Crystal, Functional, Remark, Schottky barrier Φ_n [eV], Schottky barrier Φ_p [eV]
interface between Ca2N and ZnO (10-10), r2SCAN with HSE06 band edges, this method failed its lab check, -0.16, 2.66